compound	symmetry	method	result
La4GeSe3	I4/mmm	r2SCAN meta-GGA	calculated density 6.15 g cm⁻³; ΔE vs. competing phases -4 meV per atom; E_coh 5.42 eV atom⁻¹; N(EF) 0.40 per eV per atom
yttrium magnesium sulfide Y4Mg3S9	I41/amd	r2SCAN meta-GGA	calculated density 3.12 g cm⁻³; ΔE vs. competing phases 55 meV per atom; E_coh 5.09 eV atom⁻¹